We ran r2SCAN on NaMn2Cr3S8 [R3m, #160] and found that its energy above hull is 56 meV/atom, its cohesive energy is 4.00 eV/atom and its density is 3.41 g/cm³. We ran r2SCAN on Na3InCr2Se6 [C2/m, #12] and found that its energy above hull is 13 meV/atom, its cohesive energy is 3.38 eV/atom and its density is 4.82 g/cm³. When SrEuCu2Se2F2 [P4mm, #99] is calculated with r2SCAN, the energy above hull is 21 meV/atom, the cohesive energy is 4.55 eV/atom and the density is 6.52 g/cm³. When BaY2CuO5 (Pnma) is measured, the density is 6.22 g/cm³ (single crystal, X-ray density, single-crystal X-ray diffraction). When green phase BaY2CuO5 is calculated with r2SCAN, the energy above hull is 0.0 meV/atom, the cohesive energy is 6.14 eV/atom and the density is 6.19 g/cm³. When KHI [R3m, #160] is calculated with r²SCAN+rVV10, the energy above hull is 7 meV/atom, the cohesive energy is 2.69 eV/atom, the density is 3.12 g/cm³ and the formation energy with spin-orbit coupling is -1.114 eV/atom. We ran r2SCAN on K3AlF6 [Fm-3m] and found that its energy above hull is 18 meV/atom, its cohesive energy is 4.56 eV/atom and its density is 2.75 g/cm³. We ran r²SCAN+U+rVV10 on KTiBr3 [P1, #1] and found that its energy above hull is 0.0 meV/atom and its density is 3.59 g/cm³. We ran r2SCAN on K2Li3GaO4 [P21/c] and found that its energy above hull is 0.0 meV/atom, its cohesive energy is 4.02 eV/atom and its density is 3.16 g/cm³.